Simulation summary

When La2Rh2Ge (space group C2/c) is calculated with r2SCAN, the energy above the convex hull is 40 meV/atom, the cohesive energy is 5.41 eV/atom, the DOS at the Fermi level is 0.69 per eV per atom, the bare Sommerfeld coefficient is 8.10 mJ/(mol K²) and the density ρ is 8.46 g/cc.

We ran r2SCAN on La2Ge5 (space group #65) and found that its energy above the convex hull is 93 meV/atom, its cohesive energy is 4.46 eV/atom, its DOS at the Fermi level is 0.29 per eV per atom, its bare Sommerfeld coefficient is 4.83 mJ/(mol K²) and its density ρ is 6.42 g/cc.

We ran r2SCAN+rVV10 on C6H4HgN4S2 (space group #15) and found that its C_V at 50 K is 75 J/(mol K), its C_V at 100 K is 128 J/(mol K), its C_V at 200 K is 180 J/(mol K), its C_V at 298 K is 219 J/(mol K), its C_V at 600 K is 304 J/(mol K) and its C_V at 1000 K is 357 J/(mol K).

We ran r2SCAN on LiHf2Al9 (space group P4/mmm) and found that its energy above the convex hull is 18 meV/atom, its cohesive energy is 4.19 eV/atom, its DOS at the Fermi level is 0.38 per eV per atom, its bare Sommerfeld coefficient is 10.8 mJ/(mol K²), its density ρ is 5.09 g/cc and its SOC-corrected formation energy is -0.306 eV/atom.

When Sc2MgZn16 (space group #160) is calculated with r2SCAN, the energy above the convex hull is 14 meV/atom, the cohesive energy is 1.96 eV/atom, the DOS at the Fermi level is 0.25 per eV per atom, the bare Sommerfeld coefficient is 11.2 mJ/(mol K²) and the density ρ is 6.68 g/cc.

When BaSb2O4 (space group #12) is calculated with r2SCAN+rVV10, the vib. entropy (50 K) is 26.6 J/(mol K), the vib. entropy (100 K) is 67.9 J/(mol K), the vib. entropy (200 K) is 139.3 J/(mol K), the vib. entropy (298 K) is 192.5 J/(mol K), the vib. entropy (600 K) is 302.4 J/(mol K) and the vib. entropy (1000 K) is 388.5 J/(mol K).

We ran r2SCAN on Mg2ZnO3 (space group Cc) and found that its C_V at 50 K is 12.0 J/(mol K), its C_V at 100 K is 37.8 J/(mol K), its C_V at 200 K is 84.6 J/(mol K), its C_V at 298 K is 111.6 J/(mol K), its C_V at 600 K is 138.0 J/(mol K) and its C_V at 1000 K is 145.2 J/(mol K).

When TaCo2P2 (space group P-3m1) is calculated with PBEsol+DMFT, the electronic specific heat coefficient C_el/T is 7.070 mJ/(mol K²).

We ran r2SCAN on Mg14ZnSi (space group P-6m2) and found that its energy above the convex hull is 84 meV/atom, its cohesive energy is 1.85 eV/atom, its DOS at the Fermi level is 0.38 per eV per atom, its bare Sommerfeld coefficient is 14.4 mJ/(mol K²) and its density ρ is 2.13 g/cc.

We ran r2SCAN on TbCo5P3 (space group #62) and found that its energy above the convex hull is 0.0 meV/atom, its DOS at the Fermi level is 0.38 per eV per atom, its bare Sommerfeld coefficient is 8.01 mJ/(mol K²), its density ρ is 8.35 g/cc and its net magnetic moment excluding 4f moments is 0.00 μB per formula unit.

We ran r2SCAN on Nb5MoRu2 (space group I4/mmm) and found that its energy above the convex hull is 3 meV/atom, its cohesive energy is 6.56 eV/atom, its DOS at the Fermi level is 0.56 per eV per atom, its bare Sommerfeld coefficient is 10.48 mJ/(mol K²) and its density ρ is 9.63 g/cc.

We ran PET-OMAD-S (machine-learned potential) on Sc2SbSe (space group #123) and found that its absolute entropy at 298.15 K is 136.24 J/(mol K).

When BaMg3Rh2 (space group #63) is calculated with r2SCAN, the energy above the convex hull is 76 meV/atom, the cohesive energy is 3.32 eV/atom, the DOS at the Fermi level is 0.35 per eV per atom, the bare Sommerfeld coefficient is 4.86 mJ/(mol K²) and the density ρ is 5.26 g/cc.

We ran r2SCAN on NiCu5Zn6 (space group Immm) and found that its energy above the convex hull is 5 meV/atom, its cohesive energy is 2.88 eV/atom, its DOS at the Fermi level is 0.27 per eV per atom, its bare Sommerfeld coefficient is 7.8 mJ/(mol K²) and its density ρ is 8.65 g/cc.

When CaC18 (space group #189) is calculated with r2SCAN+rVV10, the energy above the convex hull is 20 meV/atom, the cohesive energy is 7.44 eV/atom, the DOS at the Fermi level is 0.13 per eV per atom, the bare Sommerfeld coefficient is 6.1 mJ/(mol K²) and the density ρ is 2.41 g/cc.

We ran r2SCAN on Mn3PdN antiperovskite and found that its vib. entropy (50 K) is 10.0 J/(mol K), its vib. entropy (100 K) is 40.5 J/(mol K), its vib. entropy (200 K) is 96.0 J/(mol K), its vib. entropy (298 K) is 137.0 J/(mol K), its vib. entropy (600 K) is 217.5 J/(mol K) and its vib. entropy (1000 K) is 279.5 J/(mol K).